Simulation summary

formula, space group, system, functional, remark, result
glassy gallium-oxygen (40 at.% Ga and 60 at.% O), -, "substitutional Fe on the Ga site, site-to-site average", hybrid DFT (HSE06), this method failed its lab check; a learned potential made the glass, transition level above valence band (+1/0) 0.97 eV; transition level below conduction band (+1/0) 2.78 eV; transition level above valence band (0/-1) 3.36 eV; transition level below conduction band (0/-1) 0.39 eV
Ga2Na2SeTe3, Fmm2, -, DFT (PBEsol), -, density 5.072 g/cm³; mean distance to the nearest neighbour 2.747 Å; lattice constant a 6.655 Å; lattice constant b 11.35 Å; lattice constant c 11.22 Å; mean distance from the Na site to its 10 nearest neighbours 3.368 Å
In4PbSr3, Cmcm, -, HSE06 with spin–orbit coupling, -, undoped conductivity over relaxation time (300 K) 66 ×10¹⁸ per Ω m s; undoped conductivity over relaxation time (600 K) 67 ×10¹⁸ per Ω m s; undoped conductivity over relaxation time (900 K) 71 ×10¹⁸ per Ω m s
Ga2S5Si, Imm2, -, r2SCAN+rVV10, -, density 3.23 g/cm³; energy above competing phases 25 meV/atom; cohesive energy 4.05 eV/atom
rock salt CaTe (100), -, -, r2SCAN+rVV10, -, surface ionization energy 4.87 eV
Pd14PtCu, Amm2, -, DFT (r2SCAN), -, site moments (Pt) 0.45 μB
Nb39O40, R-3, ISPIN = 1, DFT (r2SCAN), -, formation energy -2.22 eV/atom
Mg30CdZnO32, P4/mmm, -, DFT (r2SCAN), -, "rms displacement at 298 K (O, c) 0.064 Å; rms displacement at 298 K (O, perpendicular to c) 0.064 Å"
Ag3Au8In2, Cmmm, -, DFT (r2SCAN), -, interband ε2 (3 eV) 5.9; interband ε2 (5 eV) 4.1
Br6InPbY, P-31c, -, r2SCAN+rVV10, -, electron mass (in the ab plane) 2.0 m_e; electron mass (along c) 1.4 m_e
orthorhombic Pb3O4 (110) grown on rhombohedral Ba2NF (0001), -, -, r2SCAN+rVV10, -, work of separation 0.483 J/m²; shortest distance across 2.64 Å; interface dipole 1.05 eV
BiS3Y, P2_1/m, -, r2SCAN with spin–orbit coupling, -, undoped conductivity over relaxation time (900 K) 0.00070 ×10¹⁸ per Ω m s